DFT results

At the hybrid DFT (HSE06) level, ZrMnZn3Cu (space group R3m) shows a computed VBM–CBM gap of 0.00 eV.